{"formula": "Pd4Pt3Cu2", "sg": "C2/m", "xc": "r2SCAN", "volume of the conventional unit cell [Å³]": 259.6, "number of atoms in the cell": 18}